DFT results

DFT-LDA predicts that anatase TiO2 has a unit cell volume (Z = 4) of 132.1 Å³.